We ran DFT-PBEsol on LiZrRuSb in F-43m and found that its formation energy per atom is -0.65 eV atom⁻¹.
When a (100) slab of CoNi3Si4 in P2_1/m, no. 11 (outermost layer half a layer of Si, subsurface Si and CoNi and, on the other side, outermost layer half a layer of Si, subsurface 2 Ni) is calculated with DFT-r2SCAN, the averaged surface energy E_surf is 2.49 J m-2 and the mean surface stress (fxx + fyy)/2 (tension positive) is 2.4 N/m.
We ran PET-MAD-S 1.6 (machine-learned potential) on Bi4La5Sb in I4/m, no. 87 (uniaxial [001] strain of -1%) and found that its mean atomic volume is 36.2 A^3/atom.
We ran DFT-r2SCAN on a V_Ge center in Ge (germanium) and found that its acceptor ionization energy (0/−1) is 0.11 eV, its (−1/−2) defect level above the top of the valence band is 0.24 eV, its (−2/−3) defect level above the top of the valence band is 0.46 eV and its (−3/−4) defect level above the top of the valence band is 0.59 eV.
When Ba2GePd3Sn4 in P-4m2, no. 115 is calculated with DFT-r2SCAN, the distance between the nearest palladium and tin atoms is 2.70 Å, the distance between the nearest tin and germanium atoms is 2.79 Å and the distance between the nearest barium and tin atoms is 3.60 Å.
When the 2D heterostructure WSeS/PtTe2 is calculated with HSE06 with r2SCAN's spin-orbit shift, the computed bandgap of PtTe2 is 0.646 eV and the computed bandgap of WSeS is 1.90 eV.
When PtGaO4 in I41md is calculated with DFT-r2SCAN, the abs(m_spin) on Pt (SOC) is 0.26 μB, the abs(m_spin) on O (SOC) is 0.13 μB and the total ms (with SOC) is 0.89 μB per formula unit.
When Ce3Cr2N6 in I4/mmm, no. 139 is calculated with DFT-r2SCAN, the principal component of the electric field gradient at the chromium site is 6.37 ×10²¹ V/m², the ηQ(Cr) is 0.06, the size of the Cr NMR quadrupolar coupling CQ is 23.1 MHz and the maximum chromium nuclear quadrupole resonance (NQR) frequency is 11.6 MHz.
We ran r2SCAN+rVV10 with HSE06 band edges on an As_Te center in As2CuGa3Te2 in P-4m2, no. 115 (under the most favorable growth conditions for the defect) and found that its defect formation energy ΔHD,q (q = 0, EF = EV) is 0.62 eV and its defect formation energy ΔHD,q (q = -1, EF = EV) is 0.65 eV.
When AlS (aluminium monosulfide) in P6_3/mmc, no. 194 is calculated with r2SCAN+rVV10, the valence-band hole effective mass within the ab plane is 5.1 m₀ and the mh* (∥ c) is 0.28 m₀.
When a (10-10) slab of Mg3Rh2RuSn3 in P-62m, no. 189 (film thickness 19.5 Å) is calculated with HISS, the WF is 4.26 eV.
When As4BaCu2Sr in Amm2, no. 38 is calculated with DFT-r2SCAN, the mean atomic volume is 22.0 A^3/atom.
We ran r2SCAN+rVV10 on Cs4I5Rb in Immm, no. 71 and found that its mean atomic volume is 54.9 A^3/atom.
When LaCrO4 in P21/c is calculated with r2SCAN+U, the density of states effective mass for electrons is 6.2 m₀, the 300 K effective density of conduction-band states NC is 3.9e+20 cm^-3, the ΔE to next CB (same spin) is 0.00 eV, the separation between the spin-up and spin-down conduction band minima is 0.90 eV, the hole mass is 9.8 m₀ and the m*_DOS,h is 10 m₀.
We ran DFT-HSE06 on a V_O center in amorphous Al3NO3 (site-averaged) (remark: this method missed its lab check in oxides; a learned potential made the glass) and found that its vertical trap level above the valence band edge for q = +1 → +2 is 0.47 eV, its vertical trap depth below the conduction band edge for q = +1 → +2 is 4.10 eV, its vertical trap level above the valence band edge for q = +1 → 0 is 4.07 eV, its vertical trap depth below the conduction band edge for q = +1 → 0 is 0.50 eV, its vertical trap level above the valence band edge for q = 0 → +1 is 0.74 eV and its vertical trap depth below the conduction band edge for q = 0 → +1 is 3.83 eV.
We ran DFT-r2SCAN on Co3Cs2S4 in Ibam, no. 72 and found that its Curie–Weiss temperature is -691 K.
We ran r2SCAN+U+rVV10 on Br6I2MnNa6 in Fm-3m, no. 225 and found that its E_hull is 33 meV atom⁻¹, its crystal density is 3.50 g/cm^3 and its formation energy E_f calculated with spin–orbit coupling (SOC) is -1.570 eV atom⁻¹.
When AgCu10Pt in I4/mmm, no. 139 is calculated with DFT-HSE06, the mean atomic volume is 12.8 A^3/atom.
We ran r2SCAN shifted to the HSE06 gap on AcBrO4W in C2/m, no. 12 and found that its real part of the refractive index for E ∥ b at 589 nm is 1.83, its refractive index n for 589 nm light polarised almost normal to the a–b plane is 1.91 and its principal refractive index at 589 nm (5° from a) is 1.94.
We ran r2SCAN+rVV10 with HSE06 band edges on a film of Rh(111) on orthorhombic perovskite-type SrHfO3(001) and found that its n-type barrier height is 2.30 eV.
When conduction electrons in As7BiGa8 in F-43m, no. 216 is calculated with r2SCAN + SOC (remark: The undoped crystal's own electrons and holes change the coefficient by 10 μV/K or more up to 10¹⁸ per cm³ at 300 K, up to 10¹⁸ at 600 K and up to 10¹⁹ at 900 K, and the second set's often at heavier doping and lower temperature too. Those values hang on the gap, and on giving electrons and holes the same relaxation time. r2SCAN can close a real gap), the max. power factor/τ (T = 300 K) is 0.61 ×10¹⁰ W/(m K² s), the max. power factor/τ (T = 600 K) is 5.2 ×10¹⁰ W/(m K² s) and the max. power factor/τ (T = 900 K) is 19 ×10¹⁰ W/(m K² s).
When AlGa3Ge2Y3 in P-62m, no. 189 is calculated with DFT-r2SCAN, the compression modulus is 76 GPa.
We ran DFT-HSE06 on Y on Zr's site next to a vacancy of O in monoclinic ZrO2 in P21/c and found that its pairing energy (positive if bound) for Y_Zr[−1] + V_O[+2] → (Y_Zr-V_O)[+1] is 0.63 eV, its pairing energy (positive if bound) for Y_Zr[−1] + V_O[+1] → (Y_Zr-V_O)[0] is 0.42 eV and its pairing energy (positive if bound) for Y_Zr[−1] + V_O[0] → (Y_Zr-V_O)[−1] is -0.03 eV.
When Br6SeSn4 in Cm, no. 8 is calculated with r2SCAN+rVV10, the average net Bader charge per Sn atom is 1.14 e, the average net Bader charge per Se atom is -0.88 e and the average net Bader charge per Br atom is -0.61 e.
When La3SnZn in C2/m, no. 12 is calculated with DFT-r2SCAN, the N_5d(EF) of La in states/(eV·La atom) is 0.86, the N_4f(EF) of La in states/(eV·La atom) is 0.092, the N_3d(EF) of Zn in states/(eV·Zn atom) is 0.010, the N_5s(EF) of Sn in states/(eV·Sn atom) is 0.016 and the N_5p(EF) of Sn in states/(eV·Sn atom) is 0.26.
We ran r2SCAN+rVV10 on Ag2KLaSb2 in P-3m1, no. 164 and found that its conduction-band effective mass parallel to the ab plane is 0.54 m₀ and its effective mass of electrons along the crystallographic c axis is 0.87 m₀.
When La4O10PbSn in P2/m, no. 10 (uniaxial [010] strain of +3%) is calculated with PET-OMat-S (machine-learned potential), the mean atomic volume is 14.3 A^3/atom.
When MoNi2Si3 in Pmc21 is calculated with WC (remark: doubtful: it includes the strain energy of another functional's geometry), the formation energy per atom is -0.53 eV atom⁻¹.
When the hexagonal Pr(0001)/orthorhombic Si2N2O(010) interface is calculated with r2SCAN+rVV10 (remark: this method failed a lab check: work of separation), the work of interfacial separation is 2.71 J m-2.
We ran r2SCAN and r2SCAN+rVV10 on AuGaTe in P2_1/c, no. 14 and found that its static dielectric constant is 24.8.
When NiS2Ti6 in P-62m, no. 189 is calculated with DFT-r2SCAN, the g(EF) is 0.46 per eV per atom.
We ran HSE06 with r2SCAN's spin-orbit shift on the 2D heterostructure BiITe/BiOI and found that its computed bandgap of BiOI is 2.01 eV and its computed bandgap of BiITe is 1.17 eV.